Calculated properties

PET-OMat-S (machine-learned potential) predicts that Pd5Ag3 (space group Cmmm, orthorhombic) has a conventional cell volume (16 atoms) of 258.5 Å³.
PBEsol predicts that NbV3Cr2Co2 (space group I4mm) has a unit cell volume of 197.2 Å³, a number of formula units Z of 2 and a volume per atom of 12.33 Å³.
r2SCAN gives Ti6Nb3NiPd2 (space group Cmmm) a volume of the unit cell of 385.3 Å³, a number of formula units Z of 2 and a volume per atom of 16.06 Å³.
PBE predicts that Mn2Co4SnSb (space group I4_1/amd, tetragonal) has a unit-cell volume (Z = 4) of 432.0 Å³.
PBEsol gives Au2CdSiTe4 (space group I-42m) a unit-cell volume (16 atoms) of 482.8 Å³.
SevenNet-l3i5 (machine-learned potential) predicts that Ba2SrHf3O9 (space group P-3m1, trigonal) has a unit cell volume (15 atoms) of 219.5 Å³.
HSE06 gives Hf8CuRuRh2 (space group I4/mmm) a unit-cell volume of 448.6 Å³ and a number of formula units Z of 2.
r2SCAN gives ZnBeSi2O6 (space group C222) a unit-cell volume (Z = 2) of 208.8 Å³.
r2SCAN gives Nb5Si2Sb (space group I4/mcm, tetragonal) a unit cell volume (32 atoms) of 548.2 Å³.
SevenNet-0+D3(BJ) (machine-learned potential) predicts that Cs2AgInI6 double perovskite has a unit cell volume of 1642 Å³ and a number of formula units Z of 4.
r2SCAN gives LaNi2P4 (space group I4/mmm, tetragonal) a volume of the unit cell (Z = 2) of 233.1 Å³.
r2SCAN+rVV10 predicts that NdSiBO5 (space group P31) has a cell volume (24 atoms) of 265.4 Å³ and a volume per atom of 11.06 Å³.
PBEsol predicts that Pd2B (space group Pnnm, orthorhombic) has a unit cell volume (6 atoms) of 74.44 Å³.
PBEsol gives ordered Si0.5Ge0.5 (space group Imm2, orthorhombic) a conventional cell volume (12 atoms) of 257.3 Å³.
r2SCAN+U gives HgVO3 (space group Pnma) a cell volume V of 221.8 Å³, a number of atoms in the cell of 20 and a volume per atom of 11.09 Å³.
r2SCAN gives V4IrGaC2 (space group P-6m2, hexagonal) a unit cell volume (Z = 1) of 92.32 Å³ and a volume per atom of 11.54 Å³.
r2SCAN gives RbBa2IO6 (space group R-3, rhombohedral) a unit cell volume (hexagonal axes) of 518.1 Å³ and a number of atoms in the cell of 30.
PET-MAD-S 1.6 (machine-learned potential) gives InP (space group P6_3/mmc, hexagonal) a conventional cell volume of 84.49 Å³ and a number of formula units Z of 2.
r2SCAN+rVV10 predicts that Cs2LiCoCl6 (space group P-3m1) has a volume of the unit cell (10 atoms) of 253.7 Å³.
PET-OMat-S (machine-learned potential) predicts that Ta3NbMo4 (space group Im-3m) has a unit cell volume of 270.0 Å³ and a number of atoms in the cell of 16.
PBE predicts that La5Tl3Br (space group P6_3/mcm, hexagonal) has a unit cell volume of 583.4 Å³ and a number of atoms in the cell of 18.
PET-OMAD-S (machine-learned potential) predicts that Ta5W2 (space group R-3m, rhombohedral) has a unit-cell volume (hexagonal axes, 21 atoms) of 357.5 Å³ and a volume per atom of 17.03 Å³.
r2SCAN predicts that MgPd14Sn (space group P4/mmm, tetragonal) has a conventional cell volume (Z = 1) of 244.0 Å³ and a volume per atom of 15.25 Å³.
r2SCAN+rVV10 predicts that rock-salt ZrS (space group Fm-3m) has a volume of the unit cell of 141.4 Å³ and a number of formula units Z of 4.
HSE06 predicts that Fe6BGe2 (space group P-62m) (remark: doubtful: the cells may be in different spin or electronic states, so their differences needn't come from the stated change) has a unit-cell volume of 108.4 Å³ and a number of atoms in the cell of 9.
r2SCAN+rVV10 gives Sb3SeBr7 (space group P3m1) a cell volume of 354.6 Å³ and a number of formula units Z of 1.
PET-OMat-S (machine-learned potential) gives Mo3InTe3 (space group P6_3/m, hexagonal) a cell volume (Z = 2) of 372.0 Å³.
SevenNet-l3i5+D3(BJ) (machine-learned potential) predicts that Hf2Te2Se5S3 (space group P1, triclinic) has a volume of the conventional unit cell of 293.5 Å³ and a number of formula units Z of 1.
r2SCAN predicts that PrCd3O5 (space group R-3m) has a volume of the unit cell (hexagonal axes, 54 atoms) of 841.9 Å³.
PET-OMat-S (machine-learned potential) gives Hf4PbGeAs6 (space group I-42m, tetragonal) a unit-cell volume (24 atoms) of 481.7 Å³.
rev-vdW-DF2 predicts that Ba8Bi2AsP (space group Amm2, orthorhombic) has a cell volume of 1014 Å³, a number of formula units Z of 2 and a volume per atom of 42.25 Å³.
PET-MAD-S 1.6 (machine-learned potential) predicts that CaSr2PdO5 (space group Immm, orthorhombic) has a unit-cell volume (18 atoms) of 260.0 Å³.